Simulation summary

LaFe2SnO6 (space group P1, No. 1) / r²SCAN+U / average La Bader charge: 2.17 e / average Fe Bader charge: 1.67 e / average Sn Bader charge: 2.51 e / average O Bader charge: -1.33 e